Calculated properties

r²SCAN+rVV10 gives VO2(ClO2) (space group P21) a unit cell volume of 160.1 Å³, a number of formula units Z of 2 and a volume per atom of 13.34 Å³.